crystal  space group  system  method  result
rhombohedral PtSeS  R3̄m  -  r²SCAN+rVV10  calculated least direct gap 0.91 eV; calculated band gap with spin-orbit coupling 0.34 eV
Nb3Fe8Sn  P3m1  -  r²SCAN  resistivity times mean free path along worst axis 20.0 ×10⁻¹⁶ Ω m²; spin polarisation of current -10 %
tetragonal manganese platinum arsenide MnPt₅As  P4/mmm  -  r²SCAN  unscreened plasma energy of free electrons 4.92 eV; least unscreened plasma energy over polarisations 4.82 eV; lowest plasmon 22.39 eV; plasmonic quality −ε1/ε2 at 633 nm 0.12; sunlight absorbed by an opaque piece 38 %; daylight through a 10 nm film 15 %
rhombohedral rubidium strontium chromium oxide Rb₂SrCr₂O₈  R3̄m  -  r²SCAN  quadrupole coupling size (Sr) 76.5 MHz; highest NQR line (Sr) 12.8 MHz; field gradient Vzz (Cr) 0.75 ×10²¹ V/m²; field gradient's asymmetry (Cr) 0.00; quadrupole coupling size (Cr) 2.73 MHz; highest NQR line (Cr) 1.37 MHz
orthorhombic indium tungsten oxide InWO₄  Cmmm  neutral V_O defect, Wyckoff position 4i (0, 0.32, 0), O-rich limit  r²SCAN+U  formation energy 5.10 eV
tetragonal yttrium magnesium telluride Y₄MgTe₅  I4/m  -  r²SCAN+rVV10  calculated band gap with spin-orbit coupling 0.00 eV
trigonal yttrium bismuth ruthenium oxide YBiRuO₆  P3̄1c  -  r²SCAN  resistivity times mean free path along worst axis 72.5 ×10⁻¹⁶ Ω m²; spin polarisation of current 17 %
monoclinic strontium tin molybdenum oxide Sr₃Sn₂MoO₉  C2/m  -  r²SCAN+U  largest spin moment within a sphere 1.08 μB
tetragonal yttrium nickel oxide YNiO₂  P4/mmm  lattice fixed to that of LaNiO₂  GGA-PBEsol  density of states within about 0.2 eV of the Fermi level 0.333 states/eV per atom; mean Fermi velocity 4.711 10⁵ m/s; spin polarisation near the Fermi level -12.50 %; shear modulus (Hill average) 43.57 GPa; Young's modulus (Hill average) 115.0 GPa; elastic constant C11 260.4 GPa
orthorhombic CrSI  Pmmn  -  r²SCAN+rVV10  volume 25.6 Å³/atom
CsHgN3O6  R3  -  HSE  calculated smallest direct gap 3.544 eV
rhombohedral platinum gold silicide Pt₂AuSi₄  R3̄m  -  r²SCAN  reflectance (450 nm) 47 %; reflectance (550 nm) 52 %; reflectance (633 nm) 55 %; reflectance (650 nm) 56 %